First-principles data

Q: What does PET-OMat-S (machine-learned potential) give for DyCo2SnGe [I4mm]?
A: The unit cell volume is 176.7 Å³ and the number of atoms in the cell is 10.

Q: What does PBEsol give for hexagonal Zr3O2S [P6_3/mmc, hexagonal]?
A: The volume of the conventional unit cell (12 atoms) is 161.6 Å³.

Q: What does rSCAN give for Al [Fm-3m]?
A: The unit-cell volume (4 atoms) is 63.69 Å³.

Q: What does MACE-MPA-0 (machine-learned potential) give for monoclinic Ir2PtAl4 intermetallic [C2/m, monoclinic]?
A: The unit cell volume (Z = 2) is 246.9 Å³.

Task: estimate the r²SCAN+rVV10 result for monoclinic rubidium lutetium hafnium oxide Rb2Lu2HfO6 [C2/m, monoclinic].
Answer: unit cell volume 371.4 Å³, number of atoms in the cell 22 and volume per atom 16.88 Å³

Task: estimate the PBEsol result for monoclinic In2AlN2P [Pm, monoclinic].
Answer: volume of the conventional unit cell 196.2 Å³ and number of formula units Z 2

Task: estimate the EAM (force field) result for orthorhombic TiCoPtAl intermetallic [Pmma, orthorhombic].
Answer: unit cell volume (Z = 2) 117.4 Å³

Q: What does LDA give for tetragonal barium platinum hydride Ba2PtH4 [I4/mmm, tetragonal]?
A: The cell volume V is 225.6 Å³ and the number of formula units Z is 2.

Task: estimate the r2SCAN result for Zn3CdGe4As6Sb2 [P1].
Answer: cell volume (16 atoms) 394.7 Å³

Q: What does r2SCAN give for trigonal yttrium scandium sulfide YSc2S3 [P-3m1, trigonal]?
A: The unit cell volume (Z = 1) is 112.8 Å³.

Task: estimate the r²SCAN+rVV10 result for monoclinic WAs2Te2O10 [C2/c, monoclinic].
Answer: unit cell volume 797.4 Å³ and number of atoms in the cell 60

Task: estimate the r2SCAN result for orthorhombic WFe5Pt6 intermetallic [Cmmm, orthorhombic].
Answer: volume of the conventional unit cell 338.9 Å³, number of formula units Z 2 and volume per atom 14.12 Å³

Q: What does r2SCAN give for hexagonal LaPd2Al3 intermetallic [P6/mmm, hexagonal]?
A: The volume of the unit cell is 111.5 Å³ and the number of atoms in the cell is 6.

Q: What does r2SCAN give for tetragonal Ir3InGa2 intermetallic [P4/mmm, tetragonal]?
A: The conventional cell volume (Z = 1) is 88.98 Å³.

Task: estimate the rSCAN result for L12 Pt3Mg.
Answer: volume of the unit cell 60.97 Å³ and number of atoms in the cell 4

Task: estimate the MACE-MPA-0 (machine-learned potential) result for hexagonal tin(II) sulfide (SnS) [P6_3/mmc, hexagonal].
Answer: volume of the unit cell 101.4 Å³ and number of formula units Z 2

Task: estimate the PBEsol result for ilmenite-type nickel titanium oxide (remark: not the ground state).
Answer: unit-cell volume (hexagonal axes) 293.7 Å³ and number of atoms in the cell 30

Q: What does PET-OMAD-S (machine-learned potential) give for MoRu5 [P-62m]?
A: The volume of the conventional unit cell is 81.69 Å³ and the number of formula units Z is 1.

Task: estimate the AM05 result for cubic barium zinc oxide Ba3ZnO [Pm-3m, cubic].
Answer: unit-cell volume (Z = 1) 157.7 Å³

Q: What does PBE give for tetragonal argentous oxide (Ag2O) [I4_1/amd, tetragonal]?
A: The conventional cell volume is 187.9 Å³ and the number of atoms in the cell is 12.

Q: What does r2SCAN give for orthorhombic CdVO3Cl [Pnma, orthorhombic]?
A: The volume of the unit cell (Z = 4) is 395.8 Å³.

Task: estimate the r²SCAN+rVV10 result for triclinic V6Si4O13F2 [P-1, triclinic].
Answer: unit cell volume (25 atoms) 282.5 Å³

Q: What does N12-SX give for RbK3Na2As2 [P3m1]?
A: The cell volume is 260.4 Å³ and the number of formula units Z is 1.

Q: What does r²SCAN+U give for orthorhombic bismuth manganese tin oxide BiMnSnO5 [Pbam, orthorhombic]?
A: The conventional cell volume is 413.4 Å³ and the number of formula units Z is 4.